Simulation summary

Compound, Space group, System, Theory, Remark, Result
quartz (silica), "P3221, No. 154", Sn incorporated on the Si sublattice next to Ge incorporated on the Si sublattice (Sn_Si–Ge_Si), HSE06, -, spin magnetic moment in the 0 charge state 0 Bohr magnetons; spin magnetic moment in the -1 charge state 1 Bohr magnetons
cubic yttrium oxide, -, Si incorporated on the Y sublattice next to Al incorporated on the Y sublattice (Si_Y–Al_Y), HSE06, some electrons of Al_Y–Si_Y(-2) may be the host's own, spin magnetic moment in the -2 charge state 1 Bohr magnetons
IGZO, "P2/m, No. 10", "interstitial F atom next to Hf incorporated on the In sublattice (F_i–Hf_In), alloy with ordered site occupancy", HSE06, the host may rearrange around Hf_In–F_i(+1); Hf_In–F_i can rearrange into a lower defect, spin magnetic moment in the +1 charge state 1 Bohr magnetons
bixbyite In2O3, Ia-3, Sn on In's site next to a vacancy of In, HSE06, the host may rearrange around Sn_In–v_In(+1), spin magnetic moment in the +1 charge state 1 Bohr magnetons
cubic indium phosphide, "F-43m, No. 216", P vacancy next to Zn incorporated on the In sublattice (V_P–Zn_In), HSE06, -, spin magnetic moment in the +2 charge state 0 Bohr magnetons; spin magnetic moment in the 0 charge state 0 Bohr magnetons
diamond cubic Si, Fd-3m, In on Si's site next to interstitial Li, HSE06, -, spin magnetic moment in the 0 charge state 0 Bohr magnetons
wurtzite BeO, P63mc, vacancy of Be next to a vacancy of O, HSE06, -, spin magnetic moment in the +1 charge state 1 Bohr magnetons; spin magnetic moment in the 0 charge state 0 Bohr magnetons; spin magnetic moment in the -1 charge state 1 Bohr magnetons; spin magnetic moment in the -2 charge state 0 Bohr magnetons
m-hafnium oxide, -, Mg incorporated on the Hf sublattice next to Lu incorporated on the Hf sublattice (Mg_Hf–Lu_Hf), HSE06, the host may rearrange around Lu_Hf–Mg_Hf(-1), spin magnetic moment in the -1 charge state 0 Bohr magnetons
diamond (carbon), -, C self-interstitial next to B at a substitutional site (C_i–B_C), HSE06, another spin is within 0.1 eV, spin magnetic moment in the -1 charge state 0 Bohr magnetons
rhombohedral LaAlO3, R-3c, Mg on Al's site next to Mg on Al's site, HSE06, the host may rearrange around Mg_Al–Mg_Al(+1); a level of Mg_Al–Mg_Al may be missing, spin magnetic moment in the +1 charge state 1 Bohr magnetons
monoclinic gallium oxide, -, Ti incorporated on the Ga sublattice next to C incorporated on the O sublattice (Ti_Ga–C_O), HSE06, the host may rearrange around C_O–Ti_Ga(+5); C_O–Ti_Ga(+5) may not be converged, spin magnetic moment in the +5 charge state 0 Bohr magnetons